r²SCAN+rVV10 with HSE06 band edges run on CaFI/PdS2 vdW heterojunction finished: conduction band lineup (CaFI measured from PdS2) = 2.17 eV
r²SCAN+rVV10 with HSE06 band edges run on WS2/ZrSe2 vdW heterojunction finished: conduction band lineup (WS2 measured from ZrSe2) = 1.09 eV
r²SCAN+rVV10 with HSE06 band edges run on MoSTe/HfNBr vdW heterojunction finished: conduction band lineup (MoSTe measured from HfNBr) = 0.808 eV
r²SCAN+rVV10 with HSE06 band edges run on arsenene/In2Se3-tet vdW heterojunction finished: conduction band lineup (arsenene measured from In2Se3-tet) = 0.396 eV
r²SCAN+rVV10 with HSE06 band edges run on SnS2/ZrNBr vdW heterojunction finished: conduction band lineup (SnS2 measured from ZrNBr) = -0.505 eV
r²SCAN+rVV10 with HSE06 band edges run on Mo0.25W0.75Te2/PtSTe vdW heterojunction finished: conduction band lineup (Mo0.25W0.75Te2 measured from PtSTe) = 0.0784 eV
r²SCAN+rVV10 with HSE06 band edges run on InSe/Mo0.25W0.75Te2 vdW heterojunction finished: conduction band lineup (InSe measured from Mo0.25W0.75Te2) = -0.417 eV
r²SCAN+rVV10 with HSE06 band edges run on BN/MoTe2 vdW heterojunction finished: conduction band lineup (BN measured from MoTe2) = 2.61 eV
r²SCAN+rVV10 with HSE06 band edges run on HfS2/BiITe vdW heterojunction finished: conduction band lineup (HfS2 measured from BiITe) = -0.214 eV
r²SCAN+rVV10 with HSE06 band edges run on LaOBr/Bi2Se3 vdW heterojunction finished: conduction band lineup (LaOBr measured from Bi2Se3) = 3.02 eV
r²SCAN+rVV10 with HSE06 band edges run on MoSeTe/WSSe vdW heterojunction finished: conduction band lineup (MoSeTe measured from WSSe) = -0.109 eV
r²SCAN+rVV10 with HSE06 band edges run on WSSe/PtSeS vdW heterojunction finished: conduction band lineup (WSSe measured from PtSeS) = 1.19 eV